Calculated properties

Ca₂AlNbO₆ in P2₁/c, #14; DFT-r2SCAN; volume of the unit cell (Z = 2): 221.2 Å³
orthorhombic BTO; rigid-ion Morse (force field) (remark: doubtful); volume of the unit cell: 128.2 Å³; number of atoms in the cell: 10; volume per atom: 12.82 Å³